{"compound": "tetragonal WRh5Zn4", "space_group": "P4/mmm, tetragonal", "method": "r²SCAN", "bandwidth of hyperbolic dispersion [eV]": 0.00, "absorptive part ε_2 of the interband dielectric function averaged from 800 to 2500 nm": 31}
{"compound": "Hf6N5", "space_group": "C2/m", "method": "r²SCAN", "bandwidth of hyperbolic dispersion [eV]": 0.00, "absorptive part ε_2 of the interband dielectric function averaged from 800 to 2500 nm": 41}
{"compound": "Pd5AgAu4", "space_group": "P4/mmm", "method": "r²SCAN", "bandwidth of hyperbolic dispersion [eV]": 0.00, "absorptive part ε_2 of the interband dielectric function averaged from 800 to 2500 nm": 23}
{"compound": "trigonal MgScSe2", "space_group": "P-3m1, trigonal", "method": "r²SCAN", "bandwidth of hyperbolic dispersion [eV]": 0.36, "absorptive part ε_2 of the interband dielectric function averaged from 800 to 2500 nm": 14}
{"compound": "orthorhombic LaNi2Ga5", "space_group": "Immm, orthorhombic", "method": "r²SCAN", "bandwidth of hyperbolic dispersion [eV]": 0.00, "absorptive part ε_2 of the interband dielectric function averaged from 800 to 2500 nm": 32}
{"compound": "CaAu2Al2", "space_group": "I4/mmm", "method": "r²SCAN", "bandwidth of hyperbolic dispersion [eV]": 0.00, "absorptive part ε_2 of the interband dielectric function averaged from 800 to 2500 nm": 30}
{"compound": "trigonal Pt2AuTe3", "space_group": "P-3m1, trigonal", "method": "r²SCAN", "bandwidth of hyperbolic dispersion [eV]": 0.00, "absorptive part ε_2 of the interband dielectric function averaged from 800 to 2500 nm": 35}
{"compound": "Ta2Nb3Mo2", "space_group": "R-3m", "method": "r²SCAN", "bandwidth of hyperbolic dispersion [eV]": 0.00, "absorptive part ε_2 of the interband dielectric function averaged from 800 to 2500 nm": 41}
{"compound": "orthorhombic SrAgGa4", "space_group": "Cmcm, orthorhombic", "method": "r²SCAN", "bandwidth of hyperbolic dispersion [eV]": 0.00, "absorptive part ε_2 of the interband dielectric function averaged from 800 to 2500 nm": 74}
{"compound": "tetragonal MgIrAl5", "space_group": "P4/mmm, tetragonal", "method": "r²SCAN", "bandwidth of hyperbolic dispersion [eV]": 0.00, "absorptive part ε_2 of the interband dielectric function averaged from 800 to 2500 nm": 41}
{"compound": "hexagonal Hf4C2BiSe", "space_group": "P-6m2, hexagonal", "method": "r²SCAN", "bandwidth of hyperbolic dispersion [eV]": 0.00, "absorptive part ε_2 of the interband dielectric function averaged from 800 to 2500 nm": 30}
{"compound": "tetragonal HfZr2TiO", "space_group": "P4/mmm, tetragonal", "method": "r²SCAN", "bandwidth of hyperbolic dispersion [eV]": 0.00, "absorptive part ε_2 of the interband dielectric function averaged from 800 to 2500 nm": 30}